{"formula": "orthorhombic Zr3N4", "xc": "r2SCAN+rVV10", "maximum acousto-optic figure of merit M2 for longitudinal waves [10⁻¹⁵ s³/kg]": 3.29, "maximum Brillouin figure of merit n⁷p²/(ρv) [10⁻⁹ m² s/kg]": 648, "mean refractive index change per unit pressure [10⁻³ per GPa]": 0.72, "maximum stress-optic constant C [per TPa]": 10.18}
{"formula": "hawleyite (CdS)", "xc": "r2SCAN+rVV10", "maximum acousto-optic figure of merit M2 for longitudinal waves [10⁻¹⁵ s³/kg]": 8.02, "maximum Brillouin figure of merit n⁷p²/(ρv) [10⁻⁹ m² s/kg]": 58.8, "mean refractive index change per unit pressure [10⁻³ per GPa]": -2.06, "maximum stress-optic constant C [per TPa]": 38.02}
{"formula": "wurtzite ZnS", "sg": "P6_3mc, No. 186", "xc": "r²SCAN", "maximum acousto-optic figure of merit M2 for longitudinal waves [10⁻¹⁵ s³/kg]": 1.48, "maximum Brillouin figure of merit n⁷p²/(ρv) [10⁻⁹ m² s/kg]": 61.5, "mean refractive index change per unit pressure [10⁻³ per GPa]": 0.71, "maximum stress-optic constant C [per TPa]": 13.46}